Computed values

Ta$_{2}$VC$_{2}$ in R-3m
functional: r²SCAN+DMFT at 600 K with a fixed double counting
magnetic-ion contribution to the states at the poorer edge of the DMFT gap (0 if there is no gap or a wide band sets it): 0.00 %
electronic heat capacity coefficient by DMFT: 3.95 mJ/(mol K²)